{"formula": "Mg4V3O7", "sg": "C2/m", "xc": "r2SCAN+U", "net moment [μB/formula unit]": 0.00}